{"compound": "cubic Rb2AgNiF6", "space_group": "No. 225", "method": "SevenNet-l3i5 (machine-learned potential)", "volume of the conventional unit cell [Å³]": 629.9, "number of formula units Z": 4}
{"compound": "ZrTi3O8", "space_group": "Cm", "method": "GGA-PBEsol", "volume of the conventional unit cell [Å³]": 289.8, "number of atoms in the cell": 24}
{"compound": "hexagonal LiZnGe", "space_group": "No. 186", "method": "MACE-MPA-0 (machine-learned potential)", "volume of the conventional unit cell (6 atoms) [Å³]": 100.3}
{"compound": "orthorhombic Cu3Ge", "method": "GGA-PBEsol", "volume of the conventional unit cell (Z = 2) [Å³]": 98.71, "volume per atom [Å³]": 12.34}
{"compound": "BaSr3Ca9", "space_group": "Cc", "method": "r²SCAN", "volume of the conventional unit cell [Å³]": 2500, "number of formula units Z": 4}
{"compound": "hexagonal Pd2AuZn6", "space_group": "No. 189", "method": "r²SCAN", "volume of the conventional unit cell (Z = 1) [Å³]": 132.5, "volume per atom [Å³]": 14.72}
{"compound": "orthorhombic MnZnSi2As4", "space_group": "No. 26", "method": "r²SCAN", "volume of the conventional unit cell [Å³]": 349.6, "number of formula units Z": 2}
{"compound": "tetragonal HfZrGeSi", "space_group": "No. 123", "method": "AM05", "volume of the conventional unit cell [Å³]": 76.84, "number of formula units Z": 1, "volume per atom [Å³]": 19.21}
{"compound": "tetragonal V3Si2", "space_group": "No. 127", "method": "HSE", "volume of the conventional unit cell (Z = 2) [Å³]": 127.5}
{"compound": "tetragonal Sr2HfTiO6", "space_group": "No. 87", "method": "GGA-PBE", "volume of the conventional unit cell [Å³]": 261.5, "number of formula units Z": 2}
{"compound": "hexagonal Laves phase ScOs2", "method": "r²SCAN", "volume of the conventional unit cell (Z = 4) [Å³]": 198.2, "volume per atom [Å³]": 16.52}
{"compound": "NaBaAgHfS4", "space_group": "I-4", "method": "HSE", "volume of the conventional unit cell (Z = 2) [Å³]": 416.0}
{"compound": "hexagonal Sr2PdCuAs2", "space_group": "No. 187", "method": "HSE", "volume of the conventional unit cell [Å³]": 139.2, "number of atoms in the cell": 6, "volume per atom [Å³]": 23.20}
{"compound": "WS3", "space_group": "P4/mbm", "method": "PET-OMat-S (machine-learned potential)", "remark": "doubtful: it relaxed to a cell whose proportions differ from the given one's by over 8%", "volume of the conventional unit cell [Å³]": 643.3, "number of atoms in the cell": 16}
{"compound": "SrTaO2N", "space_group": "P212121", "method": "HSE06+D3", "volume of the conventional unit cell [Å³]": 254.8, "number of formula units Z": 4, "volume per atom [Å³]": 12.74}
{"compound": "orthorhombic Ca2Ga3Ge", "space_group": "No. 25", "method": "r²SCAN", "volume of the conventional unit cell [Å³]": 135.6, "number of atoms in the cell": 6}